First-principles data

Ga₅AlN₆ in P3m1, #156 / SevenNet-l3i5 (machine-learned potential) / unit-cell volume (12 atoms) 138.5 Å³ / volume per atom 11.54 Å³
Cs2TlBiI6 in R-3 / r2SCAN+rVV10 / unit-cell volume (hexagonal axes) 1446 Å³ / number of formula units Z 3 / volume per atom 48.20 Å³